Simulation summary

According to the Bethe-Salpeter equation (on r²SCAN's bands), Rb₆OSe₂ (Fm3̄m, No. 225) has a binding energy of the lowest singlet exciton by the Bethe-Salpeter equation of 0.299 eV, a height of the first bright exciton above the lowest singlet of 0.000 meV, a total oscillator strength of the first bright exciton of 0.50 per nm³ and a best-polarised oscillator strength of the first bright exciton of 0.5 per nm³.